Simulation summary

| crystal | symmetry | theory | result |
|---|---|---|---|
| Cs-Rb-Na-Bi compound CsRb₂Na₃Bi₂ | R-3m, #166 | PBEsol+D3(BJ) | volume of the conventional unit cell (hexagonal axes) 956.4 Å³; number of atoms in the cell 24 |
| La₃AuO₆ (lanthanum gold oxide) | P2/m, #10 | DFT-PBEsol | cell volume V 151.2 Å³; number of atoms in the cell 10 |
| Mo2NbCN2 | I4mm | DFT-PBE | cell volume (Z = 2) 131.0 Å³ |
| Cu₂InS₂Se | Cc, #9 | DFT (r2SCAN) | cell volume 499.9 Å³; number of atoms in the cell 24 |